Computed values

PbSn4S5 (R-3m) was studied in GGA-PBEsol, where its unit-cell volume (hexagonal axes, 30 atoms) equals 721.8 Å³.

Mn2CoAl (F-43m) was studied in PET-OMat-S (machine-learned potential), where its cell volume (Z = 4) equals 185.7 Å³.

Within r²SCAN, triclinic La2Fe2SiGe3 (P-1) is found to have a cell volume (16 atoms) of 303.6 Å³.

Ge6TeSe5 (Cm) was studied in PET-MAD-S 1.6 (machine-learned potential) (remark: doubtful: it relaxed to a cell whose proportions differ from the given one's by over 8%), where its conventional cell volume (Z = 2) equals 588.5 Å³.

monoclinic NaAgGe2H6 (Pm) was studied in r²SCAN, where its conventional cell volume (Z = 1) equals 142.9 Å³ and its volume per atom equals 14.29 Å³.

Within r²SCAN, Y3Ir2CuAl3 (P-62m) is found to have a volume of the unit cell of 169.7 Å³ and a number of atoms in the cell of 9.

Within PET-OMat-S (machine-learned potential), AuCu3-type YSn3 (Pm-3m) is found to have a unit cell volume of 105.4 Å³ and a number of atoms in the cell of 4.

brookite TiO2 (Pbca) was studied in PET-OMat-S+D3(BJ) (machine-learned potential), where its unit cell volume (Z = 8) equals 259.8 Å³ and its volume per atom equals 10.83 Å³.